Calculated properties

(01-12) Pd3Se2 surface [No. 155], terminated by half a layer of Se, with Pd beneath / r2SCAN / outer atoms move out from slab middle (Se) -0.07 Å
Ti5O2 [No. 15] / r2SCAN+rVV10 / bulk modulus 180 GPa
silver hexafluorotitanate [No. 136] / HSE06 / calculated least direct gap 4.22 eV / calculated band gap with spin-orbit coupling 4.15 eV
zinc oxide [No. 156], +2.4% biaxial strain parallel to (0001) / Tersoff (force field) / energy relative to the unstrained cell 9.354 meV/atom / mean in-plane stress, positive in tension 5.281 GPa
La2Ru3CoAl4 [No. 115] / PET-OMat-S (machine-learned potential) / lowest optical phonon at the zone centre (negative if imaginary) 65.10 cm⁻¹
Bi3SbS6 [No. 36] / r2SCAN+rVV10 / gap slope with pressure -123 meV/GPa / calculated gap slope with log volume 4.30 eV / calculated least direct gap slope with log volume 3.52 eV / hydrostatic bulk modulus 34.9 GPa
SrCd2Ge2 [No. 139] / r2SCAN / shear modulus 16.8 GPa / Young's modulus 45.7 GPa / Poisson ratio 0.36 / density 6.35 g/cm³ / hydrostatic bulk modulus 54.3 GPa / universal anisotropy index 1.4; vs experiment: density 6.28 g/cm³ (ThCr2Si2 type, X-ray density, X-ray diffraction)
Ag2Zn6Al [No. 15] / r2SCAN / field gradient Vzz (Ag) 4.32 ×10²¹ V/m² / field gradient's asymmetry (Ag) 0.70 / field gradient Vzz (Al) -0.37 ×10²¹ V/m² / field gradient's asymmetry (Al) 0.20 / quadrupole coupling size (Al) 1.32 MHz / highest NQR line (Al) 0.394 MHz
sinoite (disilicon dinitride oxide), Al_Si–P_Si / PBE0 / transition level above valence band (+1/0) 0.60 eV / transition level above valence band (0/-2) 5.79 eV
α-quartz BeF2 [P3121] / r2SCAN / highest polar longitudinal frequency 995 cm-1
Sc4CoAs [No. 62] / r2SCAN / states at the Fermi level per eV per atom of its element (Sc 3d) 0.49 / states at the Fermi level per eV per atom of its element (Co 3d) 0.28 / states at the Fermi level per eV per atom of its element (As 4s) 0.004 / states at the Fermi level per eV per atom of its element (As 4p) 0.028
CuZr2Se4 [No. 227] / r2SCAN / calculated band gap 0.0 eV
Mg2V2O7(001) on top of LiI(110) / r2SCAN+rVV10 / work of separation 0.415 J/m² / shortest distance across 1.92 Å / interface dipole -0.792 eV
Sc2Ti3TaN6 [No. 12] / r2SCAN / interband ε2 (3 eV) 2.2 / interband ε2 (5 eV) 6.6
Bi4TeS5 [C2/m], electrons / r2SCAN with spin–orbit coupling (remark: The undoped crystal's own electrons and holes change the coefficient by 10 μV/K or more up to 10¹⁸ per cm³ at 300 K, up to 10¹⁹ at 600 K and up to 10²⁰ at 900 K, and the second set's often at heavier doping and lower temperature too. Those values hang on the gap, and on giving electrons and holes the same relaxation time. r2SCAN usually makes a gap too narrow. HSE06 gives these bands a gap of 0.33 eV) / highest power factor over relaxation time (300 K) 11 ×10¹⁰ W/(m K² s) / highest power factor over relaxation time (600 K) 23 ×10¹⁰ W/(m K² s)
Ba2Ta3O8 [No. 12], fixed Ba2Ru3O8 cell / PBEsol / density of states within about 0.4 eV of the Fermi level 0.326 states/eV per atom